Calculated properties

Compound & Space group & Theory & Result \\
\hline
AlYF6 & #225 & DFT (r2SCAN) & cell volume V (32 atoms) 502.4 Å³ \\
MnCo3Ga2 & P-3m1 & DFT (r2SCAN) & cell volume V 139.0 Å³; number of atoms in the cell 12 \\
ZrCaSe2 & #194 & DFT (r2SCAN) & cell volume V (Z = 2) 181.4 Å³ \\
InGaI2 & Pmma & DFT (r2SCAN) & cell volume V 285.0 Å³; number of formula units Z 2 \\
HfPtPd2 & Cmcm & DFT-PBEsol & cell volume V (16 atoms) 249.7 Å³ \\
CuNi2Ti & #225 & DFT-PBEsol & cell volume V 188.6 Å³; number of formula units Z 4 \\
IrTiO3 & #161 & DFT-PBE & cell volume V (hexagonal axes) 329.4 Å³; number of formula units Z 6 \\
Pd2NbTe3 & #11 & r²SCAN+rVV10 & cell volume V (12 atoms) 295.2 Å³ \\
Al6Zr & #225 & hybrid DFT (HSE06) & cell volume V 519.8 Å³; number of atoms in the cell 28 \\
NaAlTe2 & C2 & DFT (LDA) & cell volume V 679.6 Å³; number of formula units Z 4 \\
Ru3RhNiAl5 & P4mm & DFT-PBEsol & cell volume V (Z = 1) 129.0 Å³; volume per atom 12.90 Å³ \\
PtSrGe3 & #107 & DFT-PBEsol & cell volume V (10 atoms) 202.8 Å³ \\